First-principles data

Formula; Symmetry; Method; Remark; Result
Ca2La2Ru; P4/mmm, tetragonal; r2SCAN; -; "distance to the convex hull 49 meV/atom; energy of cohesion 3.81 eV atom⁻¹; electronic density of states at the Fermi level N(EF) 0.74 per eV per atom; band value of the electronic specific heat coefficient 8.75 mJ/(mol K²); density 4.27 g cm⁻³"
YNi3AuB; P6/mmm, hexagonal; r2SCAN; -; "distance to the convex hull 0.0 meV/atom; energy of cohesion 5.16 eV atom⁻¹; electronic density of states at the Fermi level N(EF) 0.45 per eV per atom; band value of the electronic specific heat coefficient 6.42 mJ/(mol K²); density 9.71 g cm⁻³; energy of formation including the spin-orbit interaction -0.554 eV atom⁻¹"
L12 TiCo3; -; PBEsol+DMFT; -; γ 25.132 mJ/(mol K²)
FeRhIrGa; F-43m, cubic; r2SCAN; -; "distance to the convex hull 1 meV/atom; energy of cohesion 5.48 eV atom⁻¹; electronic density of states at the Fermi level N(EF) 0.53 per eV per atom; band value of the electronic specific heat coefficient 5.04 mJ/(mol K²); density 12.88 g cm⁻³; energy of formation including the spin-orbit interaction -0.452 eV atom⁻¹"
K3CrS4; Fmm2, orthorhombic; r2SCAN+rVV10; -; "distance to the convex hull 87 meV/atom; energy of cohesion 3.47 eV atom⁻¹; electronic density of states at the Fermi level N(EF) 0.59 per eV per atom; band value of the electronic specific heat coefficient 11.20 mJ/(mol K²); density 2.30 g cm⁻³"
Ni4RhCu4; I4/mmm, tetragonal; r2SCAN; -; "distance to the convex hull 73 meV/atom; energy of cohesion 4.33 eV atom⁻¹; electronic density of states at the Fermi level N(EF) 0.99 per eV per atom; band value of the electronic specific heat coefficient 21.06 mJ/(mol K²); density 9.63 g cm⁻³"
ZnPdGaO4; C2/m, monoclinic; r2SCAN; -; "constant-volume heat capacity at 50 K 17.5 J/(mol K); constant-volume heat capacity at 100 K 53.2 J/(mol K); constant-volume heat capacity at 200 K 107.8 J/(mol K); constant-volume heat capacity at 298 K 136.5 J/(mol K); constant-volume heat capacity at 600 K 163.1 J/(mol K); constant-volume heat capacity at 1000 K 170.1 J/(mol K)"
ScMgRh; Pnma; r2SCAN; -; "distance to the convex hull 94 meV/atom; energy of cohesion 4.35 eV atom⁻¹; electronic density of states at the Fermi level N(EF) 0.56 per eV per atom; band value of the electronic specific heat coefficient 3.99 mJ/(mol K²); density 5.22 g cm⁻³"
CaMg4Pd5; P4/mmm; r2SCAN; -; "distance to the convex hull 26 meV/atom; energy of cohesion 3.62 eV atom⁻¹; electronic density of states at the Fermi level N(EF) 0.38 per eV per atom; band value of the electronic specific heat coefficient 9.0 mJ/(mol K²); density 6.63 g cm⁻³"
Co2AgAl; P4/mmm, tetragonal; PBEsol+DMFT; -; γ 49.60 mJ/(mol K²)
Ag3InBr2F6; C2/m; r2SCAN; -; "distance to the convex hull 56 meV/atom; energy of cohesion 3.08 eV atom⁻¹; electronic density of states at the Fermi level N(EF) 0.34 per eV per atom; band value of the electronic specific heat coefficient 9.5 mJ/(mol K²); density 5.54 g cm⁻³"
Ca6P2N; P2_1/c, monoclinic; r2SCAN+rVV10; -; "distance to the convex hull 63 meV/atom; energy of cohesion 3.82 eV atom⁻¹; electronic density of states at the Fermi level N(EF) 0.04 per eV per atom; band value of the electronic specific heat coefficient 0.81 mJ/(mol K²); density 2.33 g cm⁻³"
BaAu2InSn; I-4m2, tetragonal; r2SCAN; -; "distance to the convex hull 29 meV/atom; energy of cohesion 3.54 eV atom⁻¹; electronic density of states at the Fermi level N(EF) 0.45 per eV per atom; band value of the electronic specific heat coefficient 5.35 mJ/(mol K²); density 9.67 g cm⁻³; energy of formation including the spin-orbit interaction -0.635 eV atom⁻¹"
Cu5Au5Zn2; C2/m, monoclinic; r2SCAN; -; "distance to the convex hull 14 meV/atom; energy of cohesion 3.40 eV atom⁻¹; electronic density of states at the Fermi level N(EF) 0.27 per eV per atom; band value of the electronic specific heat coefficient 7.7 mJ/(mol K²); density 13.76 g cm⁻³; energy of formation including the spin-orbit interaction -0.113 eV atom⁻¹"
B2AsSb; R3m, rhombohedral; r2SCAN; -; "wavenumber of the lowest-lying optical phonon at the Brillouin zone centre (negative if imaginary) 116.9 cm-1; linear CTE α_avg (300 K) 4.834 ppm/K; α⊥c(300 K) 5.124 ppm/K; c-axis coefficient of thermal expansion (CTE) at 300 K 4.254 ppm/K; average Grüneisen parameter at 300 K 0.916; CP(T = 300 K) 72.40 J/(mol K)"
Rh2CrGa; P4/mmm, tetragonal; r2SCAN; -; "distance to the convex hull 9 meV/atom; energy of cohesion 4.78 eV atom⁻¹; electronic density of states at the Fermi level N(EF) 0.54 per eV per atom; band value of the electronic specific heat coefficient 5.12 mJ/(mol K²); density 9.95 g cm⁻³"
Tm5Pt4; Pnma, orthorhombic; r2SCAN; 4f levels left out; "distance to the convex hull 0.0 meV/atom; electronic density of states at the Fermi level N(EF) 0.60 per eV per atom; band value of the electronic specific heat coefficient 12.69 mJ/(mol K²); density 13.76 g cm⁻³; energy of formation including the spin-orbit interaction -1.322 eV atom⁻¹"
Zr6CS3; P2_1/c, monoclinic; r2SCAN; -; "distance to the convex hull 87 meV/atom; energy of cohesion 6.35 eV atom⁻¹; electronic density of states at the Fermi level N(EF) 0.55 per eV per atom; band value of the electronic specific heat coefficient 12.9 mJ/(mol K²); density 6.17 g cm⁻³"
LaC; C2/m, monoclinic; r2SCAN+rVV10; -; "distance to the convex hull 7 meV/atom; energy of cohesion 6.25 eV atom⁻¹; electronic density of states at the Fermi level N(EF) 0.52 per eV per atom; band value of the electronic specific heat coefficient 2.44 mJ/(mol K²); density 5.06 g cm⁻³"
Ti4PbC2Se; P-6m2; PBEsol+DMFT; -; γ 10.384 mJ/(mol K²)
NiPd3Cu4; Immm, orthorhombic; r2SCAN; -; "distance to the convex hull 92 meV/atom; energy of cohesion 4.08 eV atom⁻¹; electronic density of states at the Fermi level N(EF) 0.63 per eV per atom; band value of the electronic specific heat coefficient 11.92 mJ/(mol K²); density 10.28 g cm⁻³"
Ti2Nb3Pd; P-1; r2SCAN; -; "distance to the convex hull 92 meV/atom; energy of cohesion 5.59 eV atom⁻¹; electronic density of states at the Fermi level N(EF) 0.89 per eV per atom; band value of the electronic specific heat coefficient 12.60 mJ/(mol K²); density 7.85 g cm⁻³"
Mo3P2; Pnma; r2SCAN; -; "distance to the convex hull 43 meV/atom; energy of cohesion 5.26 eV atom⁻¹; electronic density of states at the Fermi level N(EF) 0.56 per eV per atom; band value of the electronic specific heat coefficient 6.60 mJ/(mol K²); density 8.12 g cm⁻³"
YCuTe2; P2/m, monoclinic; r2SCAN, harmonic; -; "upper-to-lower edge frequency ratio of the lowest phonon band gap (r2SCAN, 1 if no gap) 1; phonon zero-point energy computed with the r2SCAN functional 20.8 meV/atom; S_vib(298 K, r2SCAN) 172.0 J/(mol K)"